Crystal & Symmetry & Functional & Sizes of spin moments (with spin-orbit coupling, Gd) [μB] & Sizes of spin moments (with spin-orbit coupling, Cm) [μB] & Net spin moment (with spin-orbit coupling) [μB per formula unit] \\
\hline
Gd$_{3}$Al$_{4}$CmO$_{12}$ & Pm & r2SCAN & 6.83 & 6.22 & 0.14 \\